crystal & symmetry & measured & method & result \\
\hline
BaCrUO$_{6}$ & C2 & - & r2SCAN+U shifted to the HSE06 gap & refractive index at long wavelengths 2.06; electronic permittivity 4.25; refractive index at 589 nm 2.16; birefringence at long wavelengths 0.251; birefringence at 589 nm 0.316; onset of direct absorption at 1 per μm 2.60 eV \\
CsKSeO3 & P-3m1 & - & r2SCAN shifted to the HSE06 gap & refractive index at long wavelengths 1.68; electronic permittivity 2.82; refractive index at 589 nm 1.70; birefringence at long wavelengths 0.090; birefringence at 589 nm 0.097; Abbe number 43 \\
YAcW$_{2}$N$_{6}$ & C2/c & - & r2SCAN shifted to the HSE06 gap & refractive index at long wavelengths 2.53; electronic permittivity 6.38; refractive index at 589 nm 2.67; birefringence at long wavelengths 0.141; birefringence at 589 nm 0.159; Abbe number 14 \\
NaAgPuBr$_{6}$ & P$\bar{3}$1c & - & r2SCAN+rVV10 shifted to the HSE06 gap & refractive index at long wavelengths 2.12; electronic permittivity 4.51; refractive index at 589 nm 2.48; birefringence at long wavelengths 0.084; birefringence at 589 nm 0.312; onset of direct absorption at 1 per μm 1.65 eV \\
Rb$_{3}$K$_{2}$AgF$_{6}$ & C2/m & - & r2SCAN shifted to the HSE06 gap & refractive index at long wavelengths 1.47; electronic permittivity 2.16; refractive index at 589 nm 1.48; birefringence at long wavelengths 0.000; birefringence at 589 nm 0.000; Abbe number 77 \\
LiLuIn$_{2}$F$_{6}$ & Fm$\bar{3}$m & - & r2SCAN shifted to the HSE06 gap & refractive index at long wavelengths 1.87; electronic permittivity 3.49; refractive index at 589 nm 1.93; Abbe number 18; onset of direct absorption at 1 per μm 4.20 eV; calculated onset above band gap 0.20 eV \\
CaTe & Pm-3m & - & r2SCAN+rVV10 shifted to the HSE06 gap & refractive index at long wavelengths 2.85; electronic permittivity 8.13; refractive index at 589 nm 3.51; onset of direct absorption at 1 per μm 2.13 eV; calculated onset above band gap 1.77 eV; onset of direct absorption at 10 per μm 2.31 eV \\
Cs$_{2}$KIrCl$_{6}$ & Fm$\bar{3}$m & - & r2SCAN+rVV10 shifted to the HSE06 gap & refractive index at long wavelengths 1.77; electronic permittivity 3.14; refractive index at 589 nm 1.80; Abbe number 37; onset of direct absorption at 1 per μm 4.10 eV; calculated onset above band gap 0.54 eV \\
RbHg3Br7 & C2/m & - & r2SCAN+rVV10 shifted to the HSE06 gap & refractive index at long wavelengths 2.06; electronic permittivity 4.25; refractive index at 589 nm 2.16; birefringence at long wavelengths 0.416; birefringence at 589 nm 0.488; Abbe number 13 \\
Sm(SO$_{4}$)(OH) & P2$_{1}$/c & - & r2SCAN shifted to the HSE06 gap & refractive index at long wavelengths 1.73; electronic permittivity 2.99; refractive index at 589 nm 1.75; birefringence at long wavelengths 0.017; birefringence at 589 nm 0.017; Abbe number 70 \\
K$_{2}$Ag$_{2}$ThTe$_{4}$ & C2/m & - & r2SCAN+rVV10 shifted to the HSE06 gap & refractive index at long wavelengths 2.68; electronic permittivity 7.20; refractive index at 589 nm 3.13; birefringence at long wavelengths 0.129; birefringence at 589 nm 0.275; onset of direct absorption at 1 per μm 1.96 eV \\
KTaMoO$_{6}$ & P3 & - & r2SCAN shifted to the HSE06 gap & refractive index at long wavelengths 1.98; electronic permittivity 3.92; refractive index at 589 nm 2.04; birefringence at long wavelengths 0.232; birefringence at 589 nm 0.262; Abbe number 23 \\
MgP$_{2}$O$_{6}$ & C2/c & MgP2O6 (amorphous): refractive index 1.4974 (at 546.1 nm) & r2SCAN shifted to the HSE06 gap & refractive index at long wavelengths 1.59; electronic permittivity 2.53; refractive index at 589 nm 1.60; birefringence at long wavelengths 0.025; birefringence at 589 nm 0.026; Abbe number 90 \\
Ba2ScPaO6 & Fm-3m & - & r2SCAN shifted to the HSE06 gap with spin–orbit coupling & refractive index at long wavelengths 1.97; electronic permittivity 3.87; refractive index at 589 nm 2.00; Abbe number 44; onset of direct absorption at 1 per μm 5.52 eV; calculated onset above band gap 0.41 eV \\
SrCa$_{2}$Te$_{3}$ & P$\bar{3}$m1 & - & r2SCAN+rVV10 shifted to the HSE06 gap & refractive index at long wavelengths 2.39; electronic permittivity 5.71; refractive index at 589 nm 2.56; birefringence at long wavelengths 0.002; birefringence at 589 nm 0.004; onset of direct absorption at 1 per μm 3.35 eV \\
PtGeSe$_{3}$ & C2/m & - & r2SCAN+rVV10 shifted to the HSE06 gap & refractive index at long wavelengths 2.98; electronic permittivity 8.91; refractive index at 589 nm 3.52; birefringence at long wavelengths 0.338; birefringence at 589 nm 0.306; onset of direct absorption at 1 per μm 2.05 eV \\